crystal, symmetry, case, theory, remark, result
Ag2CdSiS4, Pmn21, "N on S's site, site 2a at 0 0.39 0.87", r2SCAN with HSE06 band edges, -, acceptor ionization energy (−/0) 0.72 eV; (−/0) charge transition level below the CBM 1.48 eV
rhombohedral Ga4PAsSb2, "R3m, No. 160", at 1.5 gigapascals, DFT-PBEsol, without LO-TO splitting, highest optical phonon frequency at Γ 353 1/cm
orthorhombic TiMnFe, "Imma, No. 74", -, DFT-r2SCAN, -, unscreened Drude plasma energy 3.76 eV; lowest unscreened intraband plasma energy over electric-field directions 3.64 eV; lowest plasmon energy 9.69 eV; LSPR quality factor −ε′/ε″ (λ = 633 nm) 0.10; total solar absorptance of an opaque surface 39 %; light transmittance τv of a 10 nm layer 17 %
C4P2F12, P-1, (01-1) surface, r2SCAN+rVV10, -, surface energy σ 0.10 J m⁻²
tetragonal Fe2Co, "I4/mmm, No. 139", at 16 gigapascals, MEAM (force field), -, lowest optical phonon frequency at Γ (imaginary shown as negative) 286.6 1/cm
CsNa2BO3, Pmmn, "(110) surface, ending in half a plane of Cs over Na, from the bulk band edges", DFT-r2SCAN, -, surface electron affinity χ -1.39 eV
monoclinic CsPb3Br7, "C2/m, No. 12", -, r2SCAN+rVV10, -, centre of gravity of the occupied Br 4p states with respect to the top of the valence band -1.52 eV
tetragonal PtCuAl6, "P4/mmm, No. 123", "In replacing Al (site 1 of 3), 1 in every 24 substituted", DFT-r2SCAN, -, a 3.976 Å; c-axis lattice parameter 7.689 Å; average bond length at the dopant site (12 nearest neighbors) 2.923 Å; relative variation of the volume per atom 1.934 %
orthorhombic ordered In0.5Al0.5N, "Pmc21, No. 26", -, DFT-r2SCAN, signs depend on the cell's orientation, second-harmonic generation coefficient d31 -4.20 pm/V; second-harmonic generation coefficient d32 2.52 pm/V; second-harmonic generation coefficient d33 -2.19 pm/V
monoclinic RhRuS4, "P21/c, No. 14", -, DFT-r2SCAN, -, bulk resistivity times mean free path along the axis where the product is largest 103 ×10⁻¹⁶ Ω m²
orthorhombic YNiAl2, "Pnma, No. 62", -, DFT-r2SCAN, -, yttrium 4d density of states at the Fermi energy per eV per yttrium atom 0.60; nickel 3d density of states at the Fermi energy per eV per nickel atom 0.27; aluminum 3p density of states at the Fermi energy per eV per aluminum atom 0.24
tetragonal Nb5Mn4Rh, "P4/mmm, No. 123", -, PET-OMat-S (machine-learned potential), -, lowest optical phonon frequency at Γ (imaginary shown as negative) 44.68 1/cm